Q: What does DFT-r2SCAN give for zinc-blende InSb [F-43m] (wavelength: 270, thickness: 10)?
A: The 270 nm reflectivity is 53 %, the Q_LSP (−ε′/ε″) at 270 nm is 0.50, the L* is 70, the a* (redness/greenness) is 2, the b* is 5 and the chroma is 5.